Calculated properties

- MnFe2Ga [Immm]: r²SCAN total spin moment 6.94 μB per formula unit
- ScAlCO [R-3m]: r²SCAN+rVV10 total spin moment 0.00 μB per formula unit
- MgSn [P4/mmm]: r²SCAN total spin moment 0.00 μB per formula unit
- Ge4Ir6As4S9 [Cmc21]: GGA-PBEsol total spin moment 0.00 μB per formula unit
- β-SnS: optB86b-vdW total spin moment 0.00 μB per formula unit
- Cr2AgS4 [C2/m]: HSE total spin moment 5.10 μB per formula unit
- Cu2Be2O5 [Pm]: r²SCAN total spin moment 0.14 μB per formula unit
- ScNbN2 [R-3m]: r²SCAN total spin moment 0.00 μB per formula unit
- Ra2GdWO6 [Cmc21]: r²SCAN+U total spin moment 0.00 μB per formula unit
- Mn2AlIn3 [Fmmm]: GGA-PBEsol (remark: another spin order may be lower) total spin moment 3.8 μB per formula unit
- Fe2AsI [P4mm]: HSEsol (remark: another spin order may be lower) total spin moment 6.00 μB per formula unit
- NaLi3Rh2O6 [C2/m]: r²SCAN total spin moment 2.00 μB per formula unit